First-principles data

compound, symmetry, system, theory, result
Pd₁₂Te₃V, P4/mmm, -, r2SCAN meta-GGA, E_form -0.19 eV/atom
Y2Ir5AlB2, P4/mbm, -, r2SCAN meta-GGA, absorption cross section per unit volume of a small sphere in water from 400 to 700 nm 12 μm²/μm³; absorption cross section per unit volume of a small sphere in water from 700 to 1350 nm 4.7 μm²/μm³
GaMgPd₃, Cmcm, -, r2SCAN meta-GGA, interband part of Im ε(ω) at a photon energy of 0.5 eV 63; interband part of Im ε(ω) at a photon energy of 0.75 eV 29; interband part of Im ε(ω) at a photon energy of 1 eV 19; interband part of Im ε(ω) at a photon energy of 1.25 eV 15; interband part of Im ε(ω) at a photon energy of 1.5 eV 11; interband part of Im ε(ω) at a photon energy of 2 eV 7.8
AcS₂Tl, R3̄m, -, r2SCAN+rVV10, me* in the ab plane 0.79 m₀; effective electron mass in the c direction 1.4 m₀
F₈PaTl₃, Pm3̄m, -, r2SCAN meta-GGA, minimum protactinium–fluorine bond distance d_min 2.22 Å; minimum thallium–fluorine bond distance d_min 2.84 Å
AgInSSe, Cc, -, HSE06 + SOC, "Seebeck coefficient α (undoped, direction of maximum σ, T = 900 K) -491 uV/K; thermoelectric power of the undoped crystal along its second-best conducting axis at 900 K -489 uV/K; intrinsic Seebeck coefficient along the least conductive principal axis at 900 K -519 uV/K"
O₄PbSr₂, Pbam, -, r2SCAN meta-GGA, mean on-site interatomic force constant (IFC) for Sr 134 N/m; mean on-site interatomic force constant (IFC) for Pb 299 N/m; mean on-site interatomic force constant (IFC) for O 126 N/m
La4RuPt2, Pbam, -, r2SCAN meta-GGA, unscreened Drude plasma frequency ħω_p 2.45 eV; lowest principal unscreened plasma frequency 2.40 eV; lowest plasmon excitation energy 11.01 eV; αs (opaque sample) 47 %; luminous transmittance of a 10 nm thick film 29 %; spectral extent of optical hyperbolicity 0.00 eV
CuIn₄Rh₅, P4/mmm, -, r2SCAN meta-GGA, electron occupation of the 4d subshell per rhodium atom 8.5; occupied Rh 4d band centre relative to EF -2.35 eV; electron occupation of the 3d subshell per copper atom 9.7; occupied Cu 3d band centre relative to EF -2.22 eV; electron occupation of the 5s subshell per indium atom 1.0; occupied In 5s band centre relative to EF -6.87 eV
CaHfSe₃, P1̄, -, PET-MAD-S 1.6 (machine-learned potential), lowest optical phonon frequency at Γ (imaginary shown as negative) 38.50 cm⁻¹
Cl₆PtRb₂, Fm3̄m, "Rb on the Pt site, in the growth environment that most promotes this defect", r2SCAN+rVV10 with HSE06 band edges, E_form at the VBM (q = +2) 3.11 eV; E_form at the VBM (q = +1) 3.52 eV; E_form at the VBM (q = -2) 10.20 eV; E_form at the VBM (q = -3) 12.83 eV
monoclinic BaBiO₃, C2/m, -, r2SCAN meta-GGA, lowest optical phonon frequency at Γ (imaginary shown as negative) 52.09 cm⁻¹
BBa₂BrO₃, P3̄m1, B-site vacancy, HSE06 hybrid DFT, (2+/+) CTL above the VBM 0.61 eV; (2+/+) CTL below the CBM 4.28 eV; (+/-) CTL above the VBM 2.31 eV; (+/-) CTL below the CBM 2.57 eV; (-/3-) CTL above the VBM 3.23 eV; (-/3-) CTL below the CBM 1.66 eV
Ag₂Ca₃P₄Sn₂, P3̄m1, -, r2SCAN+rVV10, density ρ 4.49 g/cm3; energy above the lowest-energy combination of other phases 67 meV atom⁻¹; E_coh 3.79 eV/atom; density of states at the Fermi level 0.11 per eV per atom
Au₂Cu₄Zn, I4/mmm, -, r2SCAN meta-GGA, mean net atomic charge of Cu from Bader analysis 0.18 e; mean net atomic charge of Au from Bader analysis -0.58 e; mean net atomic charge of Zn from Bader analysis 0.43 e
NiO₄Rh₂, Imma, -, r2SCAN+U, calculated Eg^dir 1.12 eV